Calculated properties

With HSE06, we obtain for VCaBr4 (C2/m) a theoretical direct gap E_g^dir of 4.15 eV.